Within r²SCAN+rVV10, Cs4PtAs2 [R-3m] is found to have a separation of the two highest valence bands in the VBM spin channel of 0.02 eV.
Rh4SbAs3 [Pm] was studied in DFT (r2SCAN), where its compression modulus equals 160 GPa.
KEuZnS₃ [Cmcm, No. 63] was studied in r²SCAN+rVV10, where its computed Eg (insulating spin channel) equals 3.42 eV.
Within DFT (r2SCAN), SrNi2Sn2 [P4/nmm] is found to have a g(EF) of 0.57 per eV per atom.